tetragonal Ca2Pt4P3(114) slab (space group I-4m2), top layer Pt, then P; r2SCAN; scalar surface stress ½ Tr f (positive if tensile) 1.0 N/m